Simulation summary

When tetragonal AlMoTi₂ [P4/mmm] is calculated with PET-OMat-S (machine-learned potential), the volume of the conventional unit cell is 64.82 Å³ and the number of atoms in the cell is 4.

We ran r2SCAN on orthorhombic ordered Hg₀.₂₅Cd₀.₇₅Te [Pmm2] and found that its conventional cell volume (8 atoms) is 282.5 Å³.

When tetragonal TiZrBa₂N₄ [P4mm] is calculated with PBEsol, the cell volume is 133.4 Å³ and the number of formula units Z is 1.

When NaLiS [P4/nmm] is calculated with PBEsol, the conventional cell volume is 103.3 Å³ and the number of atoms in the cell is 6.